Li2Na2B2O5 (Cmcm) was studied in DFT (r2SCAN), where its formation enthalpy equals -2.39 eV atom⁻¹.

Within r2SCAN + spin-orbit coupling, holes in CdMg4S5 (I-4m2) is found to have a Seebeck coefficient S at T = 300 K and doping concentration 1e+18 cm⁻³ of 671 μV K⁻¹, a Seebeck coefficient S at T = 300 K and doping concentration 1e+19 cm⁻³ of 473 μV K⁻¹, a Seebeck coefficient S at T = 300 K and doping concentration 1e+20 cm⁻³ of 278 μV K⁻¹ and a Seebeck coefficient S at T = 300 K and doping concentration 1e+21 cm⁻³ of 95 μV K⁻¹.

Sc5Pt6Sn (Immm) was studied in DFT (r2SCAN), where its NN Sc–Pt separation equals 2.76 angstrom and its NN Pt–Sn separation equals 2.94 angstrom.

YFe3Ge2 (P63/mmc) was studied in DFT (r2SCAN), where its ρ × λ (worst axis) equals 42.7 ×10⁻¹⁶ Ω m².

L12 Pd3Ti (Pm-3m) ((111) biaxial strain, ε = -1.5%) was studied in AM05, where its average electron speed at the Fermi level equals 2.070 10⁵ m/s.

SiO2(101) (I-42d) grown on TeO2(101) was studied in r2SCAN+rVV10, where its shortest nearest-neighbor distance across the interface equals 1.64 angstrom.

CdGe2O5 (P-1) was studied in DFT (r2SCAN), where its rms vibrational amplitude of cadmium along a single axis at T = 298 K equals 0.089 angstrom, its rms vibrational amplitude of germanium along a single axis at T = 298 K equals 0.060 angstrom and its rms vibrational amplitude of oxygen along a single axis at T = 298 K equals 0.081 angstrom.

Within DFT (r2SCAN), GaCo2Ta2Sb (I-42d) is found to have an in-plane (ab) electron effective mass of 1.4 m_0 and an electron effective mass me* along the c direction of 1.4 m_0.